## PdPtNi₂SiGe in P2₁/m, #11
PBEsol results
cell volume V (12 atoms): 155.3 Å³

## Sc₄BiTe₃ in Cmmm, #65
PBEsol results
unit-cell volume (16 atoms): 397.7 Å³
volume per atom: 24.85 Å³

## Mo₂Ir₂N in P6₃/mmc, #194
r2SCAN results
cell volume V (Z = 2): 128.0 Å³
volume per atom: 12.80 Å³

## Cu₄Ni in C2/m, #12
SevenNet-l3i5 (machine-learned potential) results
cell volume V (10 atoms): 115.5 Å³

## fluorite CaF₂
mBEEF results
unit-cell volume: 168.1 Å³
number of formula units Z: 4

## K₂AgNpO₆ in I4/mmm, #139
r2SCAN results
cell volume V (20 atoms): 302.2 Å³

## FeNi₄ in I4/m, #87
TM results
cell volume V (10 atoms): 106.3 Å³
volume per atom: 10.63 Å³

## TiTa₂IrCo₈ in Cm, #8
PBE results
unit cell volume: 293.5 Å³
number of formula units Z: 2
volume per atom: 12.23 Å³

## LiK2AlCl6 in Fm-3m
HSE06 results
cell volume: 941.3 Å³
number of atoms in the cell: 40

## ordered HfRhAs₀.₅P₀.₅ in P4̄m2, #115
r2SCAN results
cell volume (6 atoms): 107.4 Å³

## ordered BiOCl₀.₅Br₀.₅ in P2₁/m, #11
PBE+D3(BJ) results
unit-cell volume: 237.9 Å³
number of atoms in the cell: 12
volume per atom: 19.83 Å³

## Hf₃VC₄ in Pm3̄m, #221
LAK results
unit-cell volume: 94.99 Å³
number of atoms in the cell: 8